Calculated properties

Calculations on HfSe3 in P21/m with r2SCAN+rVV10 yield a sliding barrier ΔE_slide of 2.73 meV Å⁻².
With r2SCAN+D4, we obtain for Y4N3 in R-3m a sliding barrier ΔE_slide of 8.10 meV Å⁻² and an energy barrier for interlayer sliding at the more resistant gap if two exist of 8.10 meV Å⁻².
Calculations on Sb2TeS5 in Cmcm, #63 with r2SCAN+D4 yield a sliding barrier ΔE_slide of 6.65 meV Å⁻² and an energy barrier for interlayer sliding at the more resistant gap if two exist of 6.65 meV Å⁻².